Simulation summary

r²SCAN gives K2Ti(IO3)6 (R-3, #148) (at T = 600 K) a frequency below which heat is carried (50%) of 39 cm-1 and a frequency below which heat is carried (90%) of 298 cm-1. r²SCAN gives Cs3Ag2ScF9 (P-3m1, #164) a resistivity times mean free path along worst axis of 410 ×10⁻¹⁶ Ω m² and a spin polarisation of current of -100 %. r2SCAN+rVV10 gives VPt2S6 (R-3) (spins alternating (0001) planes) a density of 6.344 g/cm³ and a mean distance to the nearest neighbour of 2.390 Å. r²SCAN gives Sc2InO (Cmcm) a nearest neighbours (Sc–O) of 2.08 Å and a nearest neighbours (Sc–In) of 2.99 Å. r²SCAN gives SrMg4Ge2 (P42/mnm, #136) a shear modulus of 34 GPa and a Young's modulus of 82 GPa. r2SCAN+SOC predicts that holes in D024 HfPd3 (P63/mmc, #194) (remark: The undoped crystal's own electrons and holes change the coefficient by 10 μV/K or more up to 10²¹ per cm³ at 300 K, up to 10²¹ at 600 K and up to 10²¹ at 900 K, and the second set's often at heavier doping and lower temperature too. Those values hang on the overlap, and on giving electrons and holes the same relaxation time. HSE06 gives these bands no gap) has a highest power factor over relaxation time (300 K) of 0.065 ×10¹⁰ W/(m K² s), a highest power factor over relaxation time (600 K) of 0.36 ×10¹⁰ W/(m K² s) and a highest power factor over relaxation time (900 K) of 1.3 ×10¹⁰ W/(m K² s). r2SCAN, from the optical spectrum predicts that Ca6MgNiPt (Immm) has a plasma energy of the free electrons of 2.61 eV. r2SCAN+rVV10 gives KBiO2 (C2/c, #15) a density of 6.31 g/cm³, an energy above competing phases of -46 meV/atom and a cohesive energy of 3.84 eV/atom. GGA-PBEsol predicts that Ag2Bi2SeSF4 (Amm2, #38) (remark: doubtful: the cell and its end members may not have kept one structure) has an energy of mixing from AgBiSF2 and AgBiSeF2 in the Cmcm structure of 0.762 meV/atom. r2SCAN+rVV10 gives IrIn6Sb2 (P-62m) a permittivity at 633 nm (ε1) of -12 and a permittivity at 633 nm (ε2) of 32. r²SCAN gives VMnNi2 (P4/mmm) (remark: metallic, and in good metals electrons carry most of the heat) a bulk over shear modulus of 1.67, a longitudinal sound speed of 6.20 km/s, a transverse sound speed of 3.58 km/s, a mean sound speed of 3.97 km/s, a Debye temperature of 521 K and a minimum lattice thermal conductivity of 1.4 W/(m K). HSE gives B at the Si position neighboring a vacant N site (B_Si–Va_N) in sinoite (Si2N2O) (remark: B_Si–v_N(+2) can rearrange into a lower defect; B_Si–v_N can rearrange into a lower defect) a net spin moment (charge +2) of 0 μB. r²SCAN predicts that HfRuRhGe (I-4m2) has a wavelength (dip in reflectance) of 700 nm and a reflectance (dip in reflectance) of 44 %. r²SCAN predicts that Y3Al2B3O12 (Ia-3d, #230) has a formation energy of -3.2 eV/atom. r²SCAN gives Ga at the Si position neighboring N at the C position (Ga_Si–N_C) in 4H-SiC (P63mc, #186) a lowest energy found relative to the nearest pair (charge 0, 3.61 Å apart) of 0.57 eV and a lowest energy found relative to the nearest pair (charge 0, 3.62 Å apart) of 0.57 eV. r2SCAN+rVV10 with HSE06 band edges gives vanadium at the Sn position in BaSnS3 (Pnma, #62) (defect formation energy minimized over growth conditions) a formation energy with Fermi level in mid gap of 0.44 eV.